With r²SCAN + spin-orbit coupling, we obtain for ordered Mg0.2Cd0.8O [I-4] (remark: The undoped crystal's own electrons and holes change the coefficient by 10 μV/K or more up to 10¹⁸ per cm³ at 600 K and up to 10¹⁹ at 900 K, and the second set's often at heavier doping and lower temperature too. Those values, of which some even have their sign reversed, hang on the gap, and on giving electrons and holes the same relaxation time. r2SCAN usually makes a gap too narrow. HSE06 gives these bands a gap of 1.62 eV) an intrinsic Seebeck coefficient at 600 K of -459 μV K⁻¹ and an intrinsic Seebeck coefficient at 900 K of -301 μV K⁻¹.
With HSE06 + spin-orbit coupling, we obtain for silver mercury indium sulfide (AgHg2InS4) [I-42m] an intrinsic Seebeck coefficient along the a axis at 600 K of -565 μV K⁻¹, an intrinsic Seebeck coefficient along the a axis at 900 K of -363 μV K⁻¹, an intrinsic S_cc(600 K) of -552 μV K⁻¹ and an intrinsic S_cc(900 K) of -356 μV K⁻¹.
Calculations on calcium gallium arsenide (CaGa2As2) [R-3m] with r²SCAN + spin-orbit coupling (remark: The undoped crystal's own electrons and holes change the coefficient by 10 μV/K or more up to 10¹⁹ per cm³ at 600 K and up to 10¹⁹ at 900 K, and the second set's often at heavier doping and lower temperature too. Those values hang on the gap, and on giving electrons and holes the same relaxation time. r2SCAN usually makes a gap too narrow. HSE06 gives these bands a gap of 0.38 eV) yield an intrinsic Seebeck coefficient along the a axis at 600 K of -140 μV K⁻¹, an intrinsic Seebeck coefficient along the a axis at 900 K of -149 μV K⁻¹, an intrinsic S_cc(600 K) of 126 μV K⁻¹ and an intrinsic S_cc(900 K) of 106 μV K⁻¹.
Calculations on barium strontium indium arsenide (Ba2SrIn2As4) [C2/m] with r²SCAN + spin-orbit coupling (remark: The undoped crystal's own electrons and holes change the coefficient by 10 μV/K or more up to 10¹⁸ per cm³ at 600 K and up to 10¹⁹ at 900 K, and the second set's often at heavier doping and lower temperature too. Those values, of which some even have their sign reversed, hang on the gap, and on giving electrons and holes the same relaxation time. r2SCAN usually makes a gap too narrow. HSE06 gives these bands a gap of 0.73 eV) yield an intrinsic thermopower along the most conductive direction at room temperature of -834 μV K⁻¹, an intrinsic thermopower along the most conductive direction at 600 K of -509 μV K⁻¹, an intrinsic thermopower along the most conductive direction at 900 K of -375 μV K⁻¹, an intrinsic S at room temperature along the principal axis with the second-largest σ of 336 μV K⁻¹, an intrinsic S at T = 600 K along the principal axis with the second-largest σ of 316 μV K⁻¹ and an intrinsic S at T = 900 K along the principal axis with the second-largest σ of 291 μV K⁻¹.
Calculations on ordered Mg0.5Zn0.5SiAs2 [I-4] with r²SCAN + spin-orbit coupling yield an intrinsic Seebeck coefficient at 900 K of -282 μV K⁻¹.
With r²SCAN + spin-orbit coupling, we obtain for MgBa2SbAs [Cmc21] (remark: The undoped crystal's own electrons and holes change the coefficient by 10 μV/K or more up to 10¹⁸ per cm³ at 900 K, and the second set's often at heavier doping and lower temperature too. Those values hang on the gap, and on giving electrons and holes the same relaxation time. r2SCAN usually makes a gap too narrow. HSE06 gives these bands a gap of 1.24 eV) an intrinsic Seebeck coefficient at 600 K of -255 μV K⁻¹ and an intrinsic Seebeck coefficient at 900 K of -231 μV K⁻¹.
Calculations on Sb2SiTe4 [R-3m] with HSE06 + spin-orbit coupling yield an intrinsic S_cc(300 K) of 134 μV K⁻¹ and an intrinsic S_cc(600 K) of 254 μV K⁻¹.
With r²SCAN + spin-orbit coupling, we obtain for BaLaCuTeS2 [Cmcm] (remark: The undoped crystal's own electrons and holes change the coefficient by 10 μV/K or more up to 10¹⁸ per cm³ at 900 K, and the second set's often at heavier doping and lower temperature too. Those values hang on the gap, and on giving electrons and holes the same relaxation time. r2SCAN usually makes a gap too narrow. HSE06 gives these bands a gap of 1.60 eV) an intrinsic Seebeck coefficient along the a axis at 600 K of 109 μV K⁻¹, a Seebeck coefficient along b at zero doping and T = 600 K of -1084 μV K⁻¹, a Seebeck coefficient along b at zero doping and T = 900 K of -776 μV K⁻¹, an intrinsic S_cc(600 K) of -303 μV K⁻¹ and an intrinsic S_cc(900 K) of -306 μV K⁻¹.
Calculations on barium silver fluoride (BaAgF5) [P-1] with r²SCAN + spin-orbit coupling (remark: The undoped crystal's own electrons and holes change the coefficient by 10 μV/K or more up to 10¹⁸ per cm³ at 900 K, and the second set's often at heavier doping and lower temperature too. Those values hang on the gap, and on giving electrons and holes the same relaxation time. r2SCAN usually makes a gap too narrow. HSE06 gives these bands a gap of 2.98 eV) yield an intrinsic thermopower along the most conductive direction at 900 K of 740 μV K⁻¹, an intrinsic S at T = 900 K along the principal axis with the second-largest σ of -7 μV K⁻¹ and a 900 K undoped thermopower along the axis of third-highest σ of -139 μV K⁻¹.
Calculations on Cs2PdAs2 [Cmcm] with r²SCAN + spin-orbit coupling (remark: The undoped crystal's own electrons and holes change the coefficient by 10 μV/K or more up to 10¹⁹ per cm³ at 900 K, and the second set's often at heavier doping and lower temperature too. Those values hang on the gap, and on giving electrons and holes the same relaxation time. r2SCAN usually makes a gap too narrow. HSE06 gives these bands a gap of 1.40 eV) yield an intrinsic Seebeck coefficient at 600 K of -237 μV K⁻¹ and an intrinsic Seebeck coefficient at 900 K of -200 μV K⁻¹.
With r²SCAN + spin-orbit coupling, we obtain for SrAl2Si2 [P-3m1] (remark: The undoped crystal's own electrons and holes change the coefficient by 10 μV/K or more up to 10²⁰ per cm³ at 300 K, up to 10²⁰ at 600 K and up to 10²¹ at 900 K, and the second set's often at heavier doping and lower temperature too. Those values, of which some even have their sign reversed, hang on the overlap, and on giving electrons and holes the same relaxation time. r2SCAN can close a real gap. HSE06 gives these bands no gap) an intrinsic Seebeck coefficient at room temperature of -34 μV K⁻¹, an intrinsic Seebeck coefficient at 600 K of -51 μV K⁻¹ and an intrinsic Seebeck coefficient at 900 K of -58 μV K⁻¹.
Calculations on Sn3SeS3 [P21/m] with r²SCAN + spin-orbit coupling (remark: The undoped crystal's own electrons and holes change the coefficient by 10 μV/K or more up to 10¹⁹ per cm³ at 300 K, up to 10²⁰ at 600 K and up to 10²⁰ at 900 K, and the second set's often at heavier doping and lower temperature too. Those values, of which some even have their sign reversed, hang on the overlap, and on giving electrons and holes the same relaxation time. r2SCAN can close a real gap. HSE06 gives these bands a gap of 0.20 eV) yield an intrinsic thermopower along the most conductive direction at room temperature of 79 μV K⁻¹, an intrinsic thermopower along the most conductive direction at 600 K of 94 μV K⁻¹, an intrinsic thermopower along the most conductive direction at 900 K of 74 μV K⁻¹, an intrinsic S at room temperature along the principal axis with the second-largest σ of 13 μV K⁻¹, an intrinsic S at T = 600 K along the principal axis with the second-largest σ of -10 μV K⁻¹ and an intrinsic S at T = 900 K along the principal axis with the second-largest σ of -4 μV K⁻¹.
With HSE06 + spin-orbit coupling, we obtain for β-molybdenum digermanide [I4/mmm] an intrinsic Seebeck coefficient at room temperature of 2 μV K⁻¹, an intrinsic Seebeck coefficient at 600 K of -4 μV K⁻¹ and an intrinsic Seebeck coefficient at 900 K of -15 μV K⁻¹.
With r²SCAN + spin-orbit coupling, we obtain for Bi3SbSe6 [P21/m] (remark: The undoped crystal's own electrons and holes change the coefficient by 10 μV/K or more up to 10¹⁸ per cm³ at 600 K and up to 10¹⁹ at 900 K, and the second set's often at heavier doping and lower temperature too. Those values, of which some even have their sign reversed, hang on the gap, and on giving electrons and holes the same relaxation time. r2SCAN usually makes a gap too narrow. HSE06 gives these bands a gap of 0.86 eV) an intrinsic Seebeck coefficient at 600 K of -346 μV K⁻¹ and an intrinsic Seebeck coefficient at 900 K of -238 μV K⁻¹.
Calculations on ordered InSe0.5S0.5 [R3m] with HSE06 + spin-orbit coupling yield an intrinsic Seebeck coefficient along the a axis at room temperature of -715 μV K⁻¹, an intrinsic Seebeck coefficient along the a axis at 600 K of -409 μV K⁻¹, an intrinsic Seebeck coefficient along the a axis at 900 K of -307 μV K⁻¹, an intrinsic S_cc(300 K) of 479 μV K⁻¹, an intrinsic S_cc(600 K) of 275 μV K⁻¹ and an intrinsic S_cc(900 K) of 174 μV K⁻¹.
Calculations on chalcopyrite silver gallium diselenide with r²SCAN + spin-orbit coupling (remark: The undoped crystal's own electrons and holes change the coefficient by 10 μV/K or more up to 10¹⁸ per cm³ at 900 K, and the second set's often at heavier doping and lower temperature too. Those values hang on the gap, and on giving electrons and holes the same relaxation time. r2SCAN usually makes a gap too narrow. HSE06 gives these bands a gap of 1.41 eV) yield an intrinsic Seebeck coefficient along the a axis at 600 K of -534 μV K⁻¹, an intrinsic Seebeck coefficient along the a axis at 900 K of -363 μV K⁻¹, an intrinsic S_cc(600 K) of -502 μV K⁻¹ and an intrinsic S_cc(900 K) of -368 μV K⁻¹.
With r²SCAN + spin-orbit coupling, we obtain for La3BiO3 [C2/m] (remark: The undoped crystal's own electrons and holes change the coefficient by 10 μV/K or more up to 10¹⁸ per cm³ at 600 K and up to 10¹⁹ at 900 K, and the second set's often at heavier doping and lower temperature too. Those values hang on the gap, and on giving electrons and holes the same relaxation time. r2SCAN usually makes a gap too narrow. HSE06 gives these bands a gap of 0.89 eV) an intrinsic Seebeck coefficient at 600 K of 477 μV K⁻¹ and an intrinsic Seebeck coefficient at 900 K of 372 μV K⁻¹.
With r²SCAN + spin-orbit coupling, we obtain for SnCdAg2Te3S [Cm] (remark: The undoped crystal's own electrons and holes change the coefficient by 10 μV/K or more up to 10¹⁸ per cm³ at 300 K, up to 10¹⁹ at 600 K and up to 10²⁰ at 900 K, and the second set's often at heavier doping and lower temperature too. Those values, of which some even have their sign reversed, hang on the gap, and on giving electrons and holes the same relaxation time. r2SCAN usually makes a gap too narrow. HSE06 gives these bands a gap of 0.57 eV) an intrinsic thermopower along the most conductive direction at room temperature of -33 μV K⁻¹, an intrinsic thermopower along the most conductive direction at 600 K of 0 μV K⁻¹, an intrinsic thermopower along the most conductive direction at 900 K of 22 μV K⁻¹, an intrinsic S at room temperature along the principal axis with the second-largest σ of -244 μV K⁻¹, an intrinsic S at T = 600 K along the principal axis with the second-largest σ of -159 μV K⁻¹ and an intrinsic S at T = 900 K along the principal axis with the second-largest σ of -135 μV K⁻¹.
With HSE06 + spin-orbit coupling, we obtain for zirconium platinum germanide (ZrPtGe) [Pnma] an intrinsic S_cc(300 K) of -59 μV K⁻¹, an intrinsic S_cc(600 K) of -51 μV K⁻¹ and an intrinsic S_cc(900 K) of -46 μV K⁻¹.
With HSE06 + spin-orbit coupling, we obtain for InSbTe3 [R3m] an intrinsic Seebeck coefficient at room temperature of -89 μV K⁻¹, an intrinsic Seebeck coefficient at 600 K of -94 μV K⁻¹ and an intrinsic Seebeck coefficient at 900 K of -84 μV K⁻¹.
Calculations on NaSnP [P63mc] with r²SCAN + spin-orbit coupling (remark: The undoped crystal's own electrons and holes change the coefficient by 10 μV/K or more up to 10¹⁹ per cm³ at 900 K, and the second set's often at heavier doping and lower temperature too. Those values hang on the gap, and on giving electrons and holes the same relaxation time. r2SCAN usually makes a gap too narrow. HSE06 gives these bands a gap of 1.04 eV) yield an intrinsic Seebeck coefficient along the a axis at 600 K of -713 μV K⁻¹, an intrinsic Seebeck coefficient along the a axis at 900 K of -500 μV K⁻¹, an intrinsic S_cc(600 K) of 420 μV K⁻¹ and an intrinsic S_cc(900 K) of 291 μV K⁻¹.
With HSE06 + spin-orbit coupling, we obtain for Bi2Te2S [P21/m] an intrinsic thermopower along the most conductive direction at room temperature of -345 μV K⁻¹, an intrinsic thermopower along the most conductive direction at 600 K of -269 μV K⁻¹, an intrinsic thermopower along the most conductive direction at 900 K of -243 μV K⁻¹, an intrinsic S at room temperature along the principal axis with the second-largest σ of -111 μV K⁻¹, an intrinsic S at T = 600 K along the principal axis with the second-largest σ of 21 μV K⁻¹ and an intrinsic S at T = 900 K along the principal axis with the second-largest σ of 59 μV K⁻¹.
Calculations on LaAsS [Pnma] with HSE06 + spin-orbit coupling yield an intrinsic Seebeck coefficient along the a axis at room temperature of 63 μV K⁻¹, an intrinsic Seebeck coefficient along the a axis at 600 K of 29 μV K⁻¹, an intrinsic Seebeck coefficient along the a axis at 900 K of -60 μV K⁻¹, a Seebeck coefficient along b at zero doping and T = 300 K of -44 μV K⁻¹, a Seebeck coefficient along b at zero doping and T = 600 K of -51 μV K⁻¹ and a Seebeck coefficient along b at zero doping and T = 900 K of -50 μV K⁻¹.
Calculations on gallium rhodium sulfide (GaRhS3) [Pnma] with r²SCAN + spin-orbit coupling yield an intrinsic Seebeck coefficient along the a axis at 900 K of -215 μV K⁻¹ and an intrinsic S_cc(900 K) of 154 μV K⁻¹.
Calculations on In7GeIrO8 [F-43m] with HSE06 + spin-orbit coupling yield an intrinsic Seebeck coefficient at 900 K of -639 μV K⁻¹.
With r²SCAN + spin-orbit coupling, we obtain for half-Heusler BiNiY (remark: The undoped crystal's own electrons and holes change the coefficient by 10 μV/K or more up to 10¹⁸ per cm³ at 300 K, up to 10¹⁹ at 600 K and up to 10²⁰ at 900 K, and the second set's often at heavier doping and lower temperature too. Those values, of which some even have their sign reversed, hang on the gap, and on giving electrons and holes the same relaxation time. HSE06 gives these bands a gap of 0.17 eV) an intrinsic Seebeck coefficient at room temperature of 85 μV K⁻¹, an intrinsic Seebeck coefficient at 600 K of 13 μV K⁻¹ and an intrinsic Seebeck coefficient at 900 K of -12 μV K⁻¹.
With HSE06 + spin-orbit coupling, we obtain for ordered BiTe0.5S2.5 [Cmcm] an intrinsic S_cc(300 K) of -613 μV K⁻¹, an intrinsic S_cc(600 K) of -374 μV K⁻¹ and an intrinsic S_cc(900 K) of -248 μV K⁻¹.
Calculations on ordered MoSe0.5S1.5 [P3m1] with r²SCAN + spin-orbit coupling (remark: The undoped crystal's own electrons and holes change the coefficient by 10 μV/K or more up to 10¹⁹ per cm³ at 900 K, and the second set's often at heavier doping and lower temperature too. Those values hang on the gap, and on giving electrons and holes the same relaxation time. r2SCAN usually makes a gap too narrow. HSE06 gives these bands a gap of 1.16 eV) yield an intrinsic Seebeck coefficient at 600 K of -135 μV K⁻¹ and an intrinsic Seebeck coefficient at 900 K of -102 μV K⁻¹.
Calculations on Cu4SiP8 [I41/a] with HSE06 + spin-orbit coupling yield an intrinsic Seebeck coefficient along the a axis at 900 K of -171 μV K⁻¹ and an intrinsic S_cc(900 K) of -306 μV K⁻¹.
With r²SCAN + spin-orbit coupling, we obtain for ordered Ga0.875Al0.125P [F-43m] an intrinsic Seebeck coefficient at 900 K of -90 μV K⁻¹.
With HSE06 + spin-orbit coupling, we obtain for barium bismuth oxide (Ba8Bi4O17) [P1] an intrinsic thermopower along the most conductive direction at 900 K of -143 μV K⁻¹, an intrinsic S at T = 900 K along the principal axis with the second-largest σ of -88 μV K⁻¹ and a 900 K undoped thermopower along the axis of third-highest σ of 184 μV K⁻¹.
With HSE06 + spin-orbit coupling, we obtain for lead telluride (Pb2Te3) [C2/c] an intrinsic Seebeck coefficient at room temperature of -143 μV K⁻¹, an intrinsic Seebeck coefficient at 600 K of -53 μV K⁻¹ and an intrinsic Seebeck coefficient at 900 K of -17 μV K⁻¹.